1. orthorhombic Ru3CrSi3 (Pnma), double counting: fixed, bands: pbesol, kelvin: 600: PBEsol+DMFT at 600 K with a fixed double counting magnetic-ion contribution to the states at the poorer edge of the DMFT gap (0 if there is no gap or a wide band sets it) 0.00 %
2. orthorhombic CdCu2SiSe2Te2 (Fmm2): MS2 (remark: doubtful: it includes the strain energy of another functional's geometry) ΔEf -0.20 eV per atom
3. Ag3Au3Zn2 (Cmcm): r2SCAN meta-GGA imaginary part of the interband dielectric function at 3 eV 2.6, imaginary part of the interband dielectric function at 5 eV 4.0
4. AgPdSnSe4 (Imma): HSE06 hybrid DFT calculated band gap 0.00 eV
5. NbO(PO4) (P4/n): r2SCAN meta-GGA electron effective mass m* 2.60 m0
6. cubic AuCuMgSc (F-43m): r2SCAN meta-GGA DOS at the Fermi level 0.52 per eV per atom
7. tetragonal Zn4Rh2La (P42/mnm): r2SCAN meta-GGA phonon energy at 50% accumulation of the 77 K electrical resistivity 8.8 meV
8. Sc4Se3S (Pm-3m): PET-OMAD-S (machine-learned potential) (remark: without LO-TO splitting) top zone-centre optical mode 268 cm⁻¹
9. tetragonal RuNi2La3 (P4/mmm): r2SCAN meta-GGA R(450 nm) 52 %, R(550 nm) 54 %, R(633 nm) 56 %, R(650 nm) 56 %
10. monoclinic IrTi4S8 (C2/m): r2SCAN meta-GGA (remark: metallic, and in good metals electrons carry most of the heat) ratio of bulk to shear moduli (K/G) 1.54, longitudinal elastic wave velocity (vl) 5.86 km s⁻¹, vt 3.46 km s⁻¹, Debye sound velocity vD 3.83 km s⁻¹, Debye temperature θD 438 K, minimum phonon thermal conductivity 1.0 W/mK
11. orthorhombic octasulfur monoxide (Pca21): r2SCAN+D3(BJ) harmonic mean of the directional hole effective masses 1.956 m0
12. Ta5Nb4Mo3B4C8 (Amm2), (001) surface: r2SCAN meta-GGA (remark: on the first side of (001), O next to Nb, H to C) r2SCAN final-state (FS) energy of H2O split into neighbouring adsorbates -0.35 eV
13. cubic SnNpF6 (Fm-3m): r2SCAN meta-GGA electron DOS effective mass 31 m0, effective density of states in the conduction band at 300 K 4.4e+21 cm⁻³, energy separation to the next conduction band of the same spin 0.12 eV, energy offset ΔE to the next same-spin valence band 0.00 eV
14. Ge (100) with an Al2O3 overlayer: r2SCAN with dielectric-dependent hybrid r2SCAN band edges (remark: a learned potential made the glass; doubtful; this method failed its lab check) valence-band offset (Ge minus Al2O3) 3.50 eV
15. Lu2Pt3Pd3 (Pmmm): LDA (VWN) density of states N(E) averaged over approximately EF ± 0.2 eV 0.784 states/eV per atom
16. orthorhombic IrRuO4(1 0 0) surface (Cmmm), O termination above RuIrO2: r2SCAN meta-GGA surface energy γ 1.57 J/m2
17. triclinic C7H5CuN5O3 (P-1): r2SCAN+rVV10 ΔEf -0.21 eV per atom
18. tetragonal PdPt4Fe5 (P4/mmm): EAM (force field) lowest zone-center optical phonon frequency (negative if imaginary) 40.89 cm⁻¹
19. Si0.9Zn0.1Ox glass: r2SCAN+rVV10 (remark: a learned potential made the glass) density 2.373 g cm⁻³, E-modulus 55.793 GPa, average coordination number of the cations 3.932, average bond length 1.645 angstrom, formation energy relative to the pure elements -2.859 eV per atom
20. hexagonal InNb4C2S (P-6m2): r2SCAN meta-GGA electric field gradient Vzz at S 3.56 ×10²¹ V/m², asymmetry parameter of the electric field gradient at S 0.00, absolute value of the nuclear quadrupole coupling constant of sulfur 5.97 MHz, highest S NQR frequency 2.98 MHz
21. P-31m Ta2N(10-10) on Immm Na2PtO2(011): r2SCAN+rVV10 with HSE06 band edges (remark: this method failed a lab check: a barrier's change between two metals on one substrate) electron injection barrier 0.84 eV, hole injection barrier 2.35 eV
22. orthorhombic Li2GeSe3 (Imm2), +1% (001) biaxial strain: HSE06 hybrid DFT calculated band gap 1.53 eV
23. GaV4Te4Se4 (F-43m): r2SCAN meta-GGA net spin moment 0.38 μ_B/atom
24. Mg7Sn (I4/mmm), Bi substituting for Sn, 1 in 9: HSE06 hybrid DFT substitution energy E_sub 0.02 eV